Compound & Symmetry & Case & Functional & Result \\
\hline
NaYTeS & R3m, No. 160 & - & r²SCAN+rVV10 & m* of holes parallel to the (001) plane 0.45 m0; hole effective mass along c 4.9 m0 \\
Pt2Si3 & P63/mmc, No. 194 & neutral Vac_{Pt}, μ_Pt at the Pt-rich limit & r²SCAN & formation energy before relaxation 3.60 eV \\
LiMgBN2 & I-4m2, No. 119 & - & HSE & calculated energy gap 3.83 eV \\
Ac2AgOsO8 & P-1, No. 2 & - & r²SCAN & mean Bader charge on silver atoms 1.00 e; mean Bader charge on actinium atoms 2.35 e; mean Bader charge on osmium atoms 2.83 e; mean Bader charge on oxygen atoms -1.07 e \\
W2Mo & Fmmm, No. 69 & - & optB86b-vdW & calculated energy gap 0.00 eV \\
C2/c Cu6Sn5(110) on I4/mmm MoSi2(101) & - & - & r²SCAN+rVV10 & interfacial work of separation 2.18 J/m^2; minimum distance across the interface d_min 2.19 angstrom; contact potential difference Φ(film) − Φ(substrate) -0.61 eV \\
(011) TbOs2P surface & P21/c, No. 14 & - & r²SCAN & vacuum work function 2.77 eV \\
Au5GaAl & Imma, No. 74 & - & r²SCAN & Im ε_inter at ħω = 0.5 eV 146; Im ε_inter at ħω = 0.75 eV 81; Im ε_inter at ħω = 1 eV 51; Im ε_inter at ħω = 1.25 eV 34; Im ε_inter at ħω = 1.5 eV 25; Im ε_inter at ħω = 2 eV 12 \\